AsCaMg2Sb in P-3m1, trigonal (2:2 superlattice) was studied in DFT-PBEsol (remark: doubtful), where its one-third of the trace of the high-frequency dielectric tensor equals 10.12, its Tr(κL)/3 at 300 K equals 3.520 W/mK, its phonon thermal conductivity perpendicular to the c-axis at 300 K equals 3.694 W/mK, its phonon thermal conductivity along the c-axis at 300 K equals 3.172 W/mK, its average κL at 300 K (isotopically pure) equals 3.550 W/mK and its long-wavelength refractive index n∞ averaged over polarisation directions equals 3.181.
K5Na3O4 in P-43m, cubic was studied in DFT-PBEsol, where its one-third of the trace of the high-frequency dielectric tensor equals 3.275, its long-wavelength refractive index n∞ averaged over polarisation directions equals 1.810 and its birefringence (ne − no) equals 0.000.
Within DFT (LDA), AsGa4P3 in P-4m2, tetragonal (remark: doubtful) is found to have a one-third of the trace of the high-frequency dielectric tensor of 11.68 and a long-wavelength refractive index n∞ averaged over polarisation directions of 3.418.
Within DFT (r2SCAN), Ba2O6PbZr in I4/m, tetragonal is found to have a one-third of the trace of the high-frequency dielectric tensor of 4.796, a long-wavelength refractive index n∞ averaged over polarisation directions of 2.190 and a birefringence (ne − no) of 0.022.
GaBP2 in P3m1 was studied in DFT-PBEsol (remark: doubtful), where its one-third of the trace of the high-frequency dielectric tensor equals 10.50, its Tr(κL)/3 at 300 K equals 55.92 W/mK, its phonon thermal conductivity perpendicular to the c-axis at 300 K equals 60.82 W/mK, its phonon thermal conductivity along the c-axis at 300 K equals 46.10 W/mK, its average κL at 300 K (isotopically pure) equals 59.25 W/mK and its long-wavelength refractive index n∞ averaged over polarisation directions equals 3.240.
Within DFT (LDA), BrF3K4 in Pm-3m, cubic is found to have a one-third of the trace of the high-frequency dielectric tensor of 2.235, a long-wavelength refractive index n∞ averaged over polarisation directions of 1.495 and a birefringence (ne − no) of 0.000.
C6HfSi5 in P3m1, trigonal was studied in DFT-PBEsol (remark: doubtful), where its one-third of the trace of the high-frequency dielectric tensor equals 9.513 and its long-wavelength refractive index n∞ averaged over polarisation directions equals 3.084.
BrH3K4 in Pm-3m, cubic was studied in DFT-PBE, where its one-third of the trace of the high-frequency dielectric tensor equals 2.649, its long-wavelength refractive index n∞ averaged over polarisation directions equals 1.627 and its birefringence (ne − no) equals 0.000.
half-Heusler HfPtGe in F-43m was studied in DFT-PBEsol (remark: doubtful), where its one-third of the trace of the high-frequency dielectric tensor equals 16.98 and its long-wavelength refractive index n∞ averaged over polarisation directions equals 4.121.
Within DFT (LDA), Al4AsP3 in I-42m, tetragonal is found to have a one-third of the trace of the high-frequency dielectric tensor of 8.714, a long-wavelength refractive index n∞ averaged over polarisation directions of 2.952 and a softest optical mode frequency at q = 0 (negative if unstable) of 124.8 cm^-1.
BaHfO6SrTi in F-43m, cubic was studied in DFT-PBE, where its one-third of the trace of the high-frequency dielectric tensor equals 5.340.
Experimentally, unstrained SrTiO3 (Pm-3m) has an electronic permittivity of 6.1 (refractive index squared). Experimentally, unstrained SrTiO3 (cubic, Pm-3m) has a refractive index of 2.409 (at 589 nm, synthetic). SrTiO3 (STO) in P4mm, tetragonal (constrained to the BaTiO3 lattice) was studied in DFT-PBEsol, where its one-third of the trace of the high-frequency dielectric tensor equals 5.808 and its long-wavelength refractive index n∞ averaged over polarisation directions equals 2.410.